crystal; space group; theory; anisotropic Eliashberg Tc (r2SCAN) [K]
AuCu3-type YSn3; Pm-3m; anisotropic Eliashberg theory in r²SCAN; 7.6